First-principles data

At the r²SCAN level, SnAu4Sb3 (Pm-3m) shows an absorption of a small sphere in water (400 to 700 nm) of 6.8 μm²/μm³ and an absorption of a small sphere in water (700 to 1350 nm) of 1.9 μm²/μm³.